r²SCAN predicts that tetragonal PtS has a CV,m at 50 K of 12.0 J/(mol K), a CV,m at 100 K of 23.2 J/(mol K), a CV,m at 200 K of 37.2 J/(mol K), a CV,m at 298 K of 43.2 J/(mol K), a CV,m at 600 K of 48.0 J/(mol K) and a CV,m at 1000 K of 49.2 J/(mol K). In the lab, PtS (P42/mmc) shows a heat capacity of 43.4 J/(mol K) (cooperite (B17), 298 K). r2SCAN+rVV10 gives monoclinic SnU2K2Se6 (space group No. 12) an E above hull of 5 meV/atom, a cohesive energy Ec of 4.42 eV atom⁻¹, a DOS(EF) of 0.21 per eV per atom, a Sommerfeld parameter γ from the bare DOS at EF of 5.5 mJ/(mol K²), a density of 5.42 g/cm³ and a formation enthalpy with spin-orbit coupling of -1.380 eV atom⁻¹.